Simulation summary

With r2SCAN + SOC, we obtain for free holes in Ag₂CdSiO₄ (I4̄, No. 82) (remark: The undoped crystal's own electrons and holes change the coefficient by 10 μV/K or more up to 10¹⁸ per cm³ at 300 K, up to 10¹⁹ at 600 K and up to 10²⁰ at 900 K, and the second set's often at heavier doping and lower temperature too. Those values, of which some even have their sign reversed, hang on the gap, and on giving electrons and holes the same relaxation time. r2SCAN usually makes a gap too narrow. HSE06 gives these bands a gap of 1.24 eV) a Seebeck coefficient at 300 K and a carrier concentration of 1e+18 cm⁻³ of 449 uV/K, a Seebeck coefficient at 300 K and a carrier concentration of 1e+19 cm⁻³ of 337 uV/K, a Seebeck coefficient at 300 K and a carrier concentration of 1e+20 cm⁻³ of 156 uV/K and a Seebeck coefficient at 300 K and a carrier concentration of 1e+21 cm⁻³ of 42 uV/K.
Calculations on Ag2IrGa (P21/m) with r2SCAN meta-GGA yield an E_form of -0.20 eV per atom.
With HISS, we obtain for a nanosheet of HfSn₄SSe₉ a calculated largest energy gap near the Fermi level of 1.287 eV and a calculated occupied-unoccupied gap of 1.287 eV.
Calculations on Ca₃Ag₂Al₇ (R3̄m, No. 166) with r2SCAN meta-GGA yield a DOS(EF) of 0.38 per eV per atom.